Simulation summary

Crystal, Symmetry, Method, Remark, Result
MnSnTi2O6, R3, DFT-LDA, another spin order may be lower, magnetic moment 5.0 μB per formula unit
Mg2TiAl, F222, DFT-LDA, -, net moment m per formula unit 0.00 μB
N3S4Br, P21/m, r²SCAN+D4, -, net magnetic moment 0.00 μB/formula unit
diiron arsenide, P4/nmm, r2SCAN meta-GGA, -, net magnetic moment 0.00 μB per formula unit
K2AgRhBr6, P-3m1, r²SCAN+rVV10, -, magnetic moment 0.00 μB/formula unit
HfNbTi2O8, Cmm2, DFT-LDA, -, net moment 0.00 μB/formula unit
Li2PdSi, F-43m, r2SCAN meta-GGA, -, total spin moment 0.00 μB per formula unit
Mg4P6ON12, I-43m, r2SCAN meta-GGA, -, total magnetic moment per formula unit 0.00 μB